With r2SCAN+U, we obtain for RbFeO2 [Pbca] a Rb 4p orbital occupancy per atom of 6.0, an occupied Rb 4p band centre relative to the VBM of -9.90 eV, a Fe 3d orbital occupancy per atom of 5.8, an occupied Fe 3d band centre relative to the VBM of -4.47 eV, an O 2p orbital occupancy per atom of 5.2 and an occupied O 2p band centre relative to the VBM of -1.94 eV. Calculations on Sc2CoNiGa [#44] with r2SCAN yield a Sc 3d orbital occupancy per atom of 1.9, a mean energy of the filled scandium 3d states measured from the Fermi level of -2.03 eV, a Co 3d orbital occupancy per atom of 8.0, a mean energy of the filled cobalt 3d states measured from the Fermi level of -1.58 eV, a Ni 3d orbital occupancy per atom of 8.9 and a mean energy of the filled nickel 3d states measured from the Fermi level of -2.24 eV. With r2SCAN+rVV10, we obtain for Cs2Ba3Cu2Sb2S10 [C2/m] a Cs 5p orbital occupancy per atom of 6.0, an occupied Cs 5p band centre relative to the VBM of -8.60 eV, a Ba 5p orbital occupancy per atom of 6.0, an occupied Ba 5p band centre relative to the VBM of -12.86 eV, a Cu 3d orbital occupancy per atom of 9.7 and an occupied Cu 3d band centre relative to the VBM of -1.88 eV. Calculations on α-CsReO4 [I41/amd] with r2SCAN yield a Cs 5p orbital occupancy per atom of 6.0, an occupied Cs 5p band centre relative to the VBM of -5.00 eV, a Re 5d orbital occupancy per atom of 3.9, an occupied Re 5d band centre relative to the VBM of -3.70 eV, an O 2p orbital occupancy per atom of 4.7 and an occupied O 2p band centre relative to the VBM of -1.57 eV. With r2SCAN+rVV10, we obtain for C15H13N3O5 [P-1] a N 2p orbital occupancy per atom of 2.9 and an occupied N 2p band centre relative to the VBM of -6.19 eV. Calculations on CsKCl2 [#166] with r2SCAN+rVV10 yield a Cs 5p orbital occupancy per atom of 6.0, an occupied Cs 5p band centre relative to the VBM of -5.91 eV, a K 3p orbital occupancy per atom of 6.0, an occupied K 3p band centre relative to the VBM of -10.84 eV, a Cl 3p orbital occupancy per atom of 5.8 and an occupied Cl 3p band centre relative to the VBM of -0.36 eV. With r2SCAN, we obtain for HfRh3Ga2 [#164] a Ga 4p orbital occupancy per atom of 2.2 and a mean energy of the filled gallium 4p states measured from the Fermi level of -4.37 eV. With r2SCAN, we obtain for V6WGe [#200] a V 3d orbital occupancy per atom of 4.0, a mean energy of the filled vanadium 3d states measured from the Fermi level of -1.62 eV, a W 5d orbital occupancy per atom of 5.1, a mean energy of the filled tungsten 5d states measured from the Fermi level of -2.44 eV, a Ge 4s orbital occupancy per atom of 1.4 and a mean energy of the filled germanium 4s states measured from the Fermi level of -9.67 eV. Calculations on Ag3(AsF6)I2 [#12] with r2SCAN+rVV10 yield an Ag 4d orbital occupancy per atom of 9.9, an occupied Ag 4d band centre relative to the VBM of -2.74 eV, an As 4s orbital occupancy per atom of 0.6, an occupied As 4s band centre relative to the VBM of -11.85 eV, an As 4p orbital occupancy per atom of 0.9 and an occupied As 4p band centre relative to the VBM of -8.08 eV. With r2SCAN, we obtain for Ge7Si25 [#1] a Ge 4s orbital occupancy per atom of 1.3, an occupied Ge 4s band centre relative to the VBM of -9.29 eV, a Ge 4p orbital occupancy per atom of 2.8, an occupied Ge 4p band centre relative to the VBM of -3.57 eV, a Si 3p orbital occupancy per atom of 2.8 and an occupied Si 3p band centre relative to the VBM of -3.76 eV. With r2SCAN, we obtain for LuNiAl2 [#63] a Lu 5d orbital occupancy per atom of 2.3, a mean energy of the filled lutetium 5d states measured from the Fermi level of -2.49 eV, a Lu 4f orbital occupancy per atom of 14, a mean energy of the filled lutetium 4f states measured from the Fermi level of -4.67 eV, a Ni 3d orbital occupancy per atom of 8.9 and a mean energy of the filled nickel 3d states measured from the Fermi level of -2.23 eV. With r2SCAN+rVV10, we obtain for C4H8F4MoN2O4Zn [#152] a Mo 4d orbital occupancy per atom of 3.2, an occupied Mo 4d band centre relative to the VBM of -4.81 eV, a C 2p orbital occupancy per atom of 2.8, an occupied C 2p band centre relative to the VBM of -5.08 eV, an O 2p orbital occupancy per atom of 4.8 and an occupied O 2p band centre relative to the VBM of -3.36 eV.